DFT results

Calculations on NaAlGe (P4/nmm) with PBEsol yield a resistivity times mean free path, ρλ (along c) of 473.1 10⁻¹⁶ Ω m². Calculations on AgGa (P-6m2, hexagonal) with r2SCAN yield a resistivity times mean free path, ρλ (along c) of 10.58 10⁻¹⁶ Ω m². With r2SCAN, we obtain for L10 NiCu (P4/mmm) a resistivity times mean free path, ρλ (along c) of 8.816 10⁻¹⁶ Ω m². Calculations on AlCu (P4/mmm, tetragonal) with PBEsol yield a resistivity times mean free path, ρλ (along c) of 6.966 10⁻¹⁶ Ω m². Calculations on alpha-NiS with r2SCAN yield a resistivity times mean free path, ρλ (along c) of 7.192 10⁻¹⁶ Ω m². Calculations on Li3In2 (R-3m, rhombohedral) with RPBE yield a resistivity times mean free path, ρλ (along c) of 21.18 10⁻¹⁶ Ω m². Calculations on NaZnSb (P4/nmm, tetragonal) (+2% biaxial strain in the (001) plane) with r2SCAN yield a resistivity times mean free path, ρλ (along c) of 322.6 10⁻¹⁶ Ω m². Calculations on LiPt (P-6m2, hexagonal) with r2SCAN yield a resistivity times mean free path, ρλ (along c) of 33.18 10⁻¹⁶ Ω m². Calculations on Pt2Ga3 (P-3m1, trigonal) (-0.75% biaxial strain in the (0001) plane) with PBEsol yield a resistivity times mean free path, ρλ (along c) of 27.73 10⁻¹⁶ Ω m², an energy relative to the unstrained cell of 0.891 meV/atom and a mean in-plane stress, positive in tension of -1.155 GPa. With PBEsol, we obtain for Pt2Al3 (P-3m1, trigonal) (at 20 GPa) a resistivity times mean free path, ρλ (along c) of 26.09 10⁻¹⁶ Ω m². With PBEsol, we obtain for RuO2 (P42/mnm) (at 3 GPa) a resistivity times mean free path, ρλ (along c) of 11.24 10⁻¹⁶ Ω m². Calculations on Ag2In (R-3m, rhombohedral) with PBE yield a resistivity times mean free path, ρλ (along c) of 9.934 10⁻¹⁶ Ω m². Calculations on AlB2-type ZrB2 (P6/mmm, hexagonal) with r2SCAN yield a resistivity times mean free path, ρλ (along c) of 24.00 10⁻¹⁶ Ω m². Calculations on L1₁-ordered PtCu (+3% biaxial strain in the (0001) plane, other dimensions held) with r2SCAN yield a resistivity times mean free path, ρλ (along c) of 18.63 10⁻¹⁶ Ω m², an energy relative to the unstrained cell of 34.90 meV/atom and a mean in-plane stress, positive in tension of 12.65 GPa. Calculations on YLi2B2C (I4/mmm, tetragonal) with r2SCAN yield a resistivity times mean free path, ρλ (along c) of 32.40 10⁻¹⁶ Ω m². Calculations on AuPd2CuSn2 (P-3m1, trigonal) with PBEsol yield a resistivity times mean free path, ρλ (along c) of 17.33 10⁻¹⁶ Ω m².